DFT results

triclinic Ru2P2SeS [P-1], superlattice with 4/4 periodicity | PBEsol | electron effective mass m* 1.34 m0
monoclinic Ba3CaP2Cl2 [Cm] | r2SCAN+rVV10 | electron effective mass m* 0.50 m0
trigonal potassium sodium copper selenide KNaCu2Se2 [P-3m1] | PBEsol+D3(BJ) | electron effective mass m* 0.07 m0
Fr5O6At [C2/m] | r2SCAN+rVV10 | electron effective mass m* 0.45 m0
Hf2ON2 [P1] | r2SCAN | electron effective mass m* 0.59 m0
monoclinic cesium mercury telluride Cs2HgTe2 [C2/m] | PBEsol | electron effective mass m* 0.36 m0
Se [C2/c], +1% biaxial strain in the (001) plane, other dimensions held | r2SCAN+D3(BJ) | electron effective mass m* 0.77 m0
monoclinic C7H8Cl3N [P21/c] | r2SCAN+rVV10 | electron effective mass m* 8.30 m0
monoclinic gadolinium bismuth oxide Gd3Bi2O8 [Cm] | HSE06 | electron effective mass m* 1.40 m0
monoclinic silver rhenium bromide Ag3ReBr7 [Cm] | r2SCAN+rVV10 | electron effective mass m* 2.50 m0
hexagonal Eu2AtBr3 [P63mc] | r2SCAN+rVV10 | electron effective mass m* 0.70 m0
tetragonal rubidium sodium thallium chloride RbNaTl2Cl8 [I-4] | r2SCAN+rVV10 | electron effective mass m* 0.64 m0